P6₃/mmc Hf(0001) on Fm3̄m Mg₂Sn(111); r²SCAN+rVV10 with HSE06 band edges (remark: this method failed a lab check: a barrier's change between two metals on one substrate); n-SBH: -0.16 eV; p-SBH: 0.20 eV
P4/mmm FeNi(100) on Fm3̄m Mg₂Sn(110), fit 2; r²SCAN+rVV10 with HSE06 band edges (remark: this method failed a lab check: a barrier's change between two metals on one substrate); n-SBH: 0.0973 eV; p-SBH: -0.0563 eV
CoSi₂(111)/ML WSSe (S side down); r²SCAN+rVV10 with HSE06 band edges (remark: this method failed a lab check: a barrier's change between two contacts, against spectra); n-SBH: 1.07 eV; p-SBH: 0.86 eV
P6₃/mmc Cr₂AlC(0001) on F4̄3m AlSb(111)A, fit 3; r²SCAN+rVV10 with HSE06 band edges (remark: this method failed a lab check: a barrier's change between two metals on one substrate); n-SBH: 0.967 eV; p-SBH: 0.587 eV
Fm3̄m Ag(100) on R3̄ Ba₂BiSbO₆(112̄0); r²SCAN+rVV10 with HSE06 band edges (remark: this method failed a lab check: a barrier's change between two metals on one substrate); n-SBH: 1.38 eV; p-SBH: 1.32 eV
Ti2N on AlN(10-10); r²SCAN with HSE06 band edges (remark: this method failed its lab check); n-SBH: 2.63 eV; p-SBH: 2.97 eV
Fm3̄m Cu(110) on Fd3̄m La₂Zr₂O₇(110); r²SCAN+rVV10 with HSE06 band edges (remark: this method failed a lab check: a barrier's change between two metals on one substrate); n-SBH: 1.83 eV; p-SBH: 3.72 eV
I4/mmm TaNi₂(110) on Pm3̄m ScF₃(110); r²SCAN+rVV10 with HSE06 band edges (remark: this method failed a lab check: a barrier's change between two metals on one substrate); n-SBH: 2.58 eV; p-SBH: 6.22 eV
Ni₂In₃/GaN(0001̄); r²SCAN with HSE06 band edges (remark: this method failed its lab check); n-SBH: 1.56 eV; p-SBH: 1.59 eV
NiSi₂(111)/ML ZrNCl; r²SCAN+rVV10 with HSE06 band edges (remark: this method failed a lab check: a barrier's change between two contacts, against spectra); n-SBH: 0.257 eV; p-SBH: 2.624 eV
P3̄m1 PtTe₂(0001) on P6₃/m AcBr₃(101̄0); r²SCAN+rVV10 with HSE06 band edges (remark: this method failed a lab check: a barrier's change between two metals on one substrate); n-SBH: 1.67 eV; p-SBH: 3.26 eV
Pm3̄m NdCd(110) on P4̄3m Cu₃VS₄(110); r²SCAN+rVV10 with HSE06 band edges (remark: this method failed a lab check: a barrier's change between two metals on one substrate; 4f levels left out); n-SBH: 0.447 eV; p-SBH: 1.55 eV
TiTe₂/ML PtS₂; r²SCAN+rVV10 with HSE06 band edges (remark: this method failed a lab check: a barrier's change between two contacts, against spectra); n-SBH: 0.777 eV; p-SBH: 1.87 eV
Cu3Au(111) on GeO2(110) (rutile structure); r²SCAN+rVV10 with HSE06 band edges; n-SBH: 0.48 eV
ErSi/Si(110), with In segregation; r²SCAN with HSE06 band edges (remark: this method failed its lab check; 4f levels left out); n-SBH: 0.55 eV; p-SBH: 0.57 eV
Cmcm ZrSi₂(001) on P6̄2m CaP(101̄0); r²SCAN+rVV10 with HSE06 band edges (remark: this method failed a lab check: a barrier's change between two metals on one substrate); n-SBH: 0.229 eV; p-SBH: 0.797 eV
I4/m Ti₄O₅(100) on R3̄m SmSI(0001); r²SCAN+rVV10 with HSE06 band edges (remark: this method failed a lab check: a barrier's change between two metals on one substrate; 4f levels left out); n-SBH: 0.33 eV; p-SBH: 2.84 eV
R3̄m Bi₃Se₄(0001) on I4̄2d AgGaTe₂(101); r²SCAN+rVV10 with HSE06 band edges (remark: this method failed a lab check: a barrier's change between two metals on one substrate); n-SBH: 0.664 eV; p-SBH: 0.394 eV
MnSi/Si(110), with Se segregation; r²SCAN with HSE06 band edges (remark: this method failed its lab check); n-SBH: 0.25 eV; p-SBH: 0.87 eV
I4₁md NbP(001) on Fd3̄m Si(100), fit 3; r²SCAN+rVV10 with HSE06 band edges (remark: this method failed a lab check: a barrier's change between two metals on one substrate); n-SBH: 0.563 eV; p-SBH: 0.552 eV
In(101)/Al-ended LiAlO₂(101) stack; r²SCAN+rVV10 with HSE06 band edges; n-SBH: 2.89 eV
Im-3m W(100) on C2/c SrGeO3(10-1); r²SCAN+rVV10 with HSE06 band edges (remark: this method failed a lab check: a barrier's change between two metals on one substrate); n-SBH: 0.701 eV; p-SBH: 4.57 eV
P63/mmc RhTe(10-10) on Fd-3m ZnGa2O4(110); r²SCAN+rVV10 with HSE06 band edges (remark: this method failed a lab check: a barrier's change between two metals on one substrate); n-SBH: 1.49 eV; p-SBH: 2.93 eV
CoSn₂/GaN(101̄0); r²SCAN with HSE06 band edges (remark: this method failed its lab check); n-SBH: 1.13 eV; p-SBH: 2.03 eV
Fm3̄m PtIn₂(110) on Pbam Bi₂Al₄O₉(010); r²SCAN+rVV10 with HSE06 band edges (remark: this method failed a lab check: a barrier's change between two metals on one substrate); n-SBH: 1.01 eV; p-SBH: 2.85 eV
P substituting for Si at the TiSi(101)/Si(001) interface, 1.69×10¹⁴ per cm²; HSE06 hybrid DFT (remark: an idealized interface; the same calculation in r2SCAN failed its lab check); n-type Schottky barrier height: 0.57 eV; ΦBp: 0.59 eV
TiPt3 on Ge(111); r²SCAN with HSE06 band edges (remark: this method failed its lab check); n-SBH: 0.75 eV; p-SBH: -0.10 eV
P-6m2 WN(0001) on R-3 CaSnO3(0001); r²SCAN+rVV10 with HSE06 band edges (remark: this method failed a lab check: a barrier's change between two metals on one substrate); n-SBH: 3.87 eV; p-SBH: 0.94 eV
Pm3̄m YPd₃(110) on I4̄2d ZnSiAs₂(101); r²SCAN+rVV10 with HSE06 band edges (remark: this method failed a lab check: a barrier's change between two metals on one substrate); n-SBH: 1.05 eV; p-SBH: 0.644 eV
Pm3̄m LaMg(110) on R3m GeTe(112̄0); r²SCAN+rVV10 with HSE06 band edges (remark: this method failed a lab check: a barrier's change between two metals on one substrate); n-SBH: 0.224 eV
NbRh₃/c-BN(110); r²SCAN with HSE06 band edges (remark: this method failed its lab check); n-SBH: 3.07 eV; p-SBH: 2.71 eV
TiIr3 on GaN(000-1); r²SCAN with HSE06 band edges (remark: this method failed its lab check); n-SBH: 2.27 eV; p-SBH: 0.88 eV